{"formula": "MgScNO", "sg": "P4/mmm", "xc": "r²SCAN", "volume of the unit cell (4 atoms) [Å³]": 42.41, "volume per atom [Å³]": 10.60}
{"formula": "CsNaCu6S4 (cesium sodium copper sulfide)", "sg": "P-1", "xc": "r²SCAN", "volume of the unit cell [Å³]": 433.9, "number of formula units Z": 2}
{"formula": "BaPd5 intermetallic", "sg": "Pnma", "xc": "r²SCAN", "volume of the unit cell [Å³]": 493.9, "number of atoms in the cell": 24, "volume per atom [Å³]": 20.58}
{"formula": "CdZn2S3", "sg": "R3m", "xc": "Stillinger-Weber (force field)", "volume of the unit cell (hexagonal axes) [Å³]": 384.4, "number of atoms in the cell": 18}
{"formula": "Gd2CoSn4", "sg": "Pnma", "xc": "r²SCAN", "volume of the unit cell (28 atoms) [Å³]": 664.2}
{"formula": "Sr7Cl2F12", "sg": "P-6", "xc": "r²SCAN", "volume of the unit cell (21 atoms) [Å³]": 337.7}
{"formula": "RuO2", "sg": "P42/mnm", "xc": "GGA-PBEsol", "volume of the unit cell [Å³]": 61.72, "number of atoms in the cell": 6}
{"formula": "Li2MgGe (lithium magnesium germanide)", "sg": "F-43m", "xc": "GGA-PBEsol", "volume of the unit cell [Å³]": 260.5, "number of atoms in the cell": 16}
{"formula": "NaInO2 (sodium indium oxide)", "sg": "R-3m", "xc": "PBEsol+D3(BJ)", "volume of the unit cell (hexagonal axes) [Å³]": 144.5, "number of formula units Z": 3}
{"formula": "AgCu2PS4", "sg": "I-42m", "xc": "r²SCAN", "volume of the unit cell (Z = 2) [Å³]": 294.7}
{"formula": "ZrWN2 (zirconium tungsten nitride)", "sg": "P-6", "xc": "SevenNet-l3i5 (machine-learned potential)", "volume of the unit cell (12 atoms) [Å³]": 144.9}
{"formula": "LaScInN3", "sg": "Imm2", "xc": "r2SCAN+rVV10", "volume of the unit cell [Å³]": 175.7, "number of atoms in the cell": 12, "volume per atom [Å³]": 14.65}
{"formula": "CoCu2 intermetallic", "sg": "I4/mmm", "xc": "EAM (force field)", "volume of the unit cell [Å³]": 69.61, "number of atoms in the cell": 6}
{"formula": "filled skutterudite LaRh4P12", "xc": "r²SCAN", "volume of the unit cell (Z = 2) [Å³]": 533.1, "volume per atom [Å³]": 15.68}
{"formula": "zinc blende GaAs", "sg": "F-43m", "xc": "DFT-LDA", "volume of the unit cell [Å³]": 176.7, "number of formula units Z": 4}
{"formula": "La2RhAl3", "sg": "R-3m", "xc": "r²SCAN", "volume of the unit cell (hexagonal axes, 18 atoms) [Å³]": 375.8}
{"formula": "MoPt intermetallic", "sg": "P4/mmm", "xc": "HISS", "volume of the unit cell (2 atoms) [Å³]": 29.62, "volume per atom [Å³]": 14.81}
{"formula": "V2AlB6", "sg": "P6/mmm", "xc": "GGA-PBEsol", "volume of the unit cell (9 atoms) [Å³]": 70.47}
{"formula": "Li2InPb intermetallic", "sg": "Fm-3m", "xc": "r²SCAN", "volume of the unit cell [Å³]": 331.6, "number of formula units Z": 4}
{"formula": "NaTaSe2", "sg": "P63/mmc", "xc": "HSEsol", "volume of the unit cell (Z = 2) [Å³]": 156.5}
{"formula": "Y2CoNi4Si3 (yttrium cobalt nickel silicide)", "sg": "P-4m2", "xc": "GGA-PBEsol", "volume of the unit cell [Å³]": 143.7, "number of atoms in the cell": 10, "volume per atom [Å³]": 14.37}
{"formula": "La2CuTe", "sg": "R-3m", "xc": "r²SCAN", "volume of the unit cell (hexagonal axes) [Å³]": 377.3, "number of atoms in the cell": 12}
{"formula": "AgAuS", "sg": "C2/m", "xc": "r2SCAN+rVV10", "volume of the unit cell (12 atoms) [Å³]": 267.4, "volume per atom [Å³]": 22.28}
{"formula": "Sb4SSe3Te2", "sg": "Cm", "xc": "r2SCAN+rVV10", "volume of the unit cell [Å³]": 570.4, "number of formula units Z": 2, "volume per atom [Å³]": 28.52}